At the DFT-r2SCAN level, V₃CrIn₂C₂ (P3m1) shows a free-carrier plasma frequency of 2.24 eV, a Fermi velocity vF (rms) of 2.66 ×10⁵ m/s, a ρ0 × λ of 28.1 ×10⁻¹⁶ Ω m², a minimum unscreened plasma frequency of 0.77 eV, a maximum plasma frequency of 2.69 eV and a resistivity–mean free path product along the best axis of 19.5 ×10⁻¹⁶ Ω m².

At the DFT-r2SCAN level, cubic Laves phase LaIr₂ shows a free-carrier plasma frequency of 2.51 eV, a Fermi velocity vF (rms) of 3.98 ×10⁵ m/s and a ρ0 × λ of 31.7 ×10⁻¹⁶ Ω m².

According to DFT-r2SCAN, In₆Bi (R3̄) has a free-carrier plasma frequency of 7.95 eV, a Fermi velocity vF (rms) of 12.3 ×10⁵ m/s, a ρ0 × λ of 10.0 ×10⁻¹⁶ Ω m², a minimum unscreened plasma frequency of 7.92 eV, a maximum plasma frequency of 7.99 eV and a resistivity–mean free path product along the best axis of 9.78 ×10⁻¹⁶ Ω m².

At the DFT-r2SCAN level, YbP5 (P21) shows a free-carrier plasma frequency of 0.42 eV, a Fermi velocity vF (rms) of 0.70 ×10⁵ m/s, a ρ0 × λ of 242 ×10⁻¹⁶ Ω m², a minimum unscreened plasma frequency of 0.33 eV, a maximum plasma frequency of 0.55 eV and a resistivity–mean free path product along the best axis of 160 ×10⁻¹⁶ Ω m².